Simulation summary

formula, space group, functional, result
Pb3Be3S2Se4, Cm, PBEsol, cell volume V 582.3 Å³; number of atoms in the cell 24
TlCu3S2, C2/m, HSE06, unit-cell volume 445.3 Å³; number of atoms in the cell 24